Computed values

When amorphous Ti0.7Hf0.3O1.71N0.19 on 4H-SiC is calculated with r2SCAN with hybrid band edges (remark: a learned potential made the glass), the valence band discontinuity ΔEv (positive if higher in the semiconductor) is 1.55 eV. We ran r2SCAN+rVV10 on Sr2ZnGe2O7 melilite and found that its E_form is -2.43 eV per atom. When Ac2H4Te [#166] is calculated with DFT-r2SCAN, the mean Bader atomic volume of actinium is 24.4 Å^3, the mean Bader atomic volume of hydrogen is 10.7 Å^3 and the mean Bader atomic volume of tellurium is 40.5 Å^3. We ran DFT-HSE06 on La2Pt4AsP3 [#115] and found that its theoretical band gap with SOC is 0.00 eV. When Sc3OCl7 [P3m1] is calculated with DFT-HSE06, the theoretical single-layer band gap is 4.97 eV. When La2Ir9B6 [#191] is calculated with DFT-r2SCAN, the volume is 14.2 Å3/atom. We ran DFT-r2SCAN on Y2NiIn8 [#123] and found that its unscreened Drude ħω_p is 4.95 eV, its lowest unscreened intraband plasma energy over electric-field directions is 3.65 eV, its lowest plasmon frequency is 12.26 eV, its plasmonic FOM (−Re ε/Im ε) at 633 nm is 0.24, its fraction of incident sunlight absorbed by an opaque specimen is 32 % and its visible light transmission (VLT) through a 10 nm film is 15 %. When Mn2Fe(CN)6 [#162] is calculated with DFT-r2SCAN, the basal-plane hole effective mass is 4.7 m_0 and the c-axis hole effective mass is 1.9 m_0. We ran r2SCAN+rVV10 on the GaAs (100)/Sr2Si (001) interface and found that its work per unit area to separate the interface into two free surfaces is 1.37 J m-2, its minimum interfacial distance is 2.37 Å and its interface dipole is 2.00 eV. When the (010) surface plane of BaCuO2 [#63] (outermost layer O, subsurface Ba) is calculated with DFT-r2SCAN, the scalar surface stress ½ Tr f (positive if tensile) is 1.8 N/m. When a C-for-N substitution (CN) in K3P6N11 [#213] (8c lattice site at (0.2, 0.2, 0.2) in reduced coordinates) is calculated with r2SCAN with HSE06 band edges, the FWHM at 300 K of the luminescence from electron capture by a centre of charge 0 is 0.75 eV. When MgSb4Te7 [#164] is calculated with r2SCAN and r2SCAN+rVV10, the εs is 104.0.